Simulation summary

With DFT-PBEsol, we obtain for GeIrF6 [R-3, rhombohedral] (remark: doubtful: this method may have relaxed the cell to another structure than the given one) a unit cell volume (hexagonal axes) of 320.7 Å³ and a number of formula units Z of 3.